r2SCAN run on La3RuIn in P21/m finished: states at the Fermi level = 0.71 per eV per atom
PBE0+SOC run on ordered Mg0.8Cd0.2S in R3m, fixed Mg4CdSe5 cell finished: calculated smallest direct gap = 3.541 eV
r2SCAN run on Mg5In3 in Cmmm finished: interband ε2 (0.5 eV) = 99, interband ε2 (0.75 eV) = 64, interband ε2 (1 eV) = 36, interband ε2 (1.25 eV) = 42, interband ε2 (1.5 eV) = 45, interband ε2 (2 eV) = 22
DD-RSH-CAM run on MgNiO2 in Pmmm, ε_[001] = -1.5%, uniaxial finished: calculated band gap = 5.45 eV
HSE06 run on NiV2O6 in C2/m finished: calculated least direct gap = 3.71 eV
r2SCAN run on MnAl5 in P-62m, (0001)-plane biaxial strain: +1.5%, cell clamped out of plane finished: lowest optical phonon at the zone centre (negative if imaginary) = 176.3 cm⁻¹
r2SCAN run on Fe7Ni5P4 in P1 finished: states at the Fermi level = 0.53 per eV per atom
r2SCAN+rVV10 run on Ba4Ge2Bi5 in P2/m finished: energy of formation = -0.78 eV/atom
BEEF-vdW run on C7H10Se5 in P1 finished: volume = 15.4 Å³/atom
r2SCAN run on TiAgIn2 in P4/mmm finished: unscreened plasma energy of free electrons = 3.24 eV, least unscreened plasma energy over polarisations = 2.89 eV, lowest plasmon = 12.28 eV, sunlight absorbed by an opaque piece = 46 %, daylight through a 10 nm film = 21 %, width of hyperbolic range = 0.00 eV
r2SCAN run on Ni2CuZn in I4/mmm finished: unscreened plasma energy of free electrons = 6.04 eV, least unscreened plasma energy over polarisations = 5.66 eV, lowest plasmon = 10.94 eV, plasmonic quality −ε1/ε2 at 633 nm = 0.35, sunlight absorbed by an opaque piece = 36 %, daylight through a 10 nm film = 27 %
PBEsol run on MnPtAl in P63/mmc finished: current weighted mean free path at 300 K = 12 nm, currents spin polarisation towards the majority = 53 %
PET-MAD-S 1.6 (machine-learned potential) run on AuBiAs in P213 finished: volume = 24.2 Å³/atom
r2SCAN run on BaCu3O4 in Cmmm finished: density = 5.45 g/cm³, energy above competing phases = 11 meV/atom, cohesive energy = 4.44 eV/atom
r2SCAN+rVV10 run on Co(0001)/TiN(110) finished: work of separation = 3.31 J/m², work of adhesion (at most twice the metal's surface energy) = 3.31 J/m², contact angle = 73 degrees, spacing = 1.93 Å
HSE06 + spin-orbit coupling run on brookite titanium(IV) oxide, hole transport finished: Seebeck coefficient at 300 K (doping 1e+18 per cm³) = 561 μV/K, Seebeck coefficient at 300 K (doping 1e+19 per cm³) = 365 μV/K, Seebeck coefficient at 300 K (doping 1e+20 per cm³) = 189 μV/K, Seebeck coefficient at 300 K (doping 1e+21 per cm³) = 118 μV/K